Computed values

* ordered Cs0.5Li0.5Cl (C2/c): r²SCAN+rVV10 shifted to the HSE06 gap lowest photon energy with direct absorption coefficient α_dir ≥ 1 μm⁻¹ 6.74 eV, calculated blueshift of the absorption onset from the bandgap 0.07 eV, lowest photon energy with direct absorption coefficient α_dir ≥ 10 μm⁻¹ 7.42 eV, linear absorption coefficient (direct transitions, 589 nm) 0.00 per μm, limiting efficiency of a 0.5-micrometre-thick solar cell based on the direct absorption spectrum 0.0 %
* Zn2Li2AsP (Cm): DFT-r2SCAN lowest ω_opt(Γ) (< 0 if imaginary) 89.32 cm⁻¹, ⟨ε∞⟩ 10.67, zero-frequency electronic refractive index (directional average) 3.266
* amorphous La–Si–Ta–O (18.8 at.% La, 10.6 at.% Si, 6 at.% Ta and 64.5 at.% O): r²SCAN+rVV10 (remark: a learned potential made the glass) Born effective charge averaged over La atoms 4.10 e, Born effective charge averaged over O atoms -2.24 e, Born effective charge averaged over Si atoms 3.29 e, Born effective charge averaged over Ta atoms 5.40 e
* beryllium phosphide (Be3P2) (I-42d), temperature: 300, bands: hse06, carriers: electrons, doping: 19: phonons at Γ and the response to a field (r²SCAN+rVV10) total (electronic + ionic) dielectric constant passed to AMSET 15.2, polar phonon effective energy ħω_eff 65 meV
* K2ZnN4H8 (P-1), conduction electrons: HSE06 + SOC Seebeck coefficient α for a doping density of 1e+18/cm³ at 600 K -482 μV/K, Seebeck coefficient α for a doping density of 1e+19/cm³ at 600 K -286 μV/K, Seebeck coefficient α for a doping density of 1e+20/cm³ at 600 K -116 μV/K
* VBaO3Cl (Pnma), N_O defect (2-fold site), 1 in 24: HISS (remark: doubtful: the cell isn't fully relaxed) calculated largest gap near EF 2.737 eV, calculated energy separation between the highest filled and lowest empty states 2.737 eV, net spin magnetisation per cell 1 μB, maximum spin magnetic moment on a single atom 0.640 μB
* TmFeO3 (Pnma): r²SCAN+U (remark: 4f moments left out) largest site-resolved magnetic moment 3.93 μB, saturation magnetization 0.00 T, FM stabilisation energy against the most favourable competing order -202 meV per magnetic atom [observed: saturation magnetisation 0.0141 T (orthoferrite (perovskite), 298 K, weak net moment of canted antiferromagnet)]
* amorphous SiO2/largely crystalline HfO2 with an oxide layer whose cations are 75% Sn and 25% Al: DFT-r2SCAN (remark: a learned potential made the glass) threshold-voltage change (ΔVTH) 0.015 V, additional thickness 2.639 Å, energy per cation with respect to the bulk crystalline oxide 0.738 eV